{"formula": "Sr2CuO2I2", "sg": "I4/mmm, No. 139", "case": "at T = 600 K", "xc": "r²SCAN+rVV10", "single-grain lattice thermal conductivity κ_l (a axis, 100 nm grain) [W/(m K)]": 1.9, "lattice thermal conductivity along the b axis within a single 100 nm grain [W/(m K)]": 1.9, "lattice thermal conductivity along the c axis within a single 100 nm grain [W/(m K)]": 0.26}
{"formula": "ZnAl2S4", "sg": "I-4, No. 82", "case": "at T = 300 K", "xc": "r2SCAN", "single-grain lattice thermal conductivity κ_l (a axis, 100 nm grain) [W/(m K)]": 5.5, "lattice thermal conductivity along the b axis within a single 100 nm grain [W/(m K)]": 5.5, "lattice thermal conductivity along the c axis within a single 100 nm grain [W/(m K)]": 6.1}
{"formula": "AlVAsO6", "sg": "P42nm, No. 102", "case": "at T = 600 K", "xc": "r²SCAN+U", "single-grain lattice thermal conductivity κ_l (a axis, 100 nm grain) [W/(m K)]": 7.2, "lattice thermal conductivity along the b axis within a single 100 nm grain [W/(m K)]": 7.2, "lattice thermal conductivity along the c axis within a single 100 nm grain [W/(m K)]": 8.0}
{"formula": "GdLu3S6", "sg": "P21/m, No. 11", "case": "at T = 300 K", "xc": "r2SCAN", "single-grain lattice thermal conductivity κ_l (a axis, 100 nm grain) [W/(m K)]": 1.5, "lattice thermal conductivity along the b axis within a single 100 nm grain [W/(m K)]": 3.2, "lattice thermal conductivity along the c axis within a single 100 nm grain [W/(m K)]": 1.9}
{"formula": "orthorhombic SmCrO3", "case": "at T = 600 K", "xc": "r²SCAN+U", "single-grain lattice thermal conductivity κ_l (a axis, 100 nm grain) [W/(m K)]": 3.1, "lattice thermal conductivity along the b axis within a single 100 nm grain [W/(m K)]": 3.2, "lattice thermal conductivity along the c axis within a single 100 nm grain [W/(m K)]": 3.1}
{"formula": "Ba3Al2N4", "sg": "Pnna, No. 52", "case": "at T = 600 K", "xc": "r2SCAN", "single-grain lattice thermal conductivity κ_l (a axis, 100 nm grain) [W/(m K)]": 0.93, "lattice thermal conductivity along the b axis within a single 100 nm grain [W/(m K)]": 3.5, "lattice thermal conductivity along the c axis within a single 100 nm grain [W/(m K)]": 0.92}
{"formula": "BaZnOS", "sg": "Cmcm", "case": "at 600 K", "xc": "r2SCAN", "single-grain lattice thermal conductivity κ_l (a axis, 100 nm grain) [W/(m K)]": 1.4, "lattice thermal conductivity along the b axis within a single 100 nm grain [W/(m K)]": 0.96, "lattice thermal conductivity along the c axis within a single 100 nm grain [W/(m K)]": 1.7}
{"formula": "BaCa2O3", "sg": "P-3m1, No. 164", "case": "at T = 300 K", "xc": "r2SCAN", "single-grain lattice thermal conductivity κ_l (a axis, 100 nm grain) [W/(m K)]": 3.6, "lattice thermal conductivity along the b axis within a single 100 nm grain [W/(m K)]": 3.6, "lattice thermal conductivity along the c axis within a single 100 nm grain [W/(m K)]": 2.0}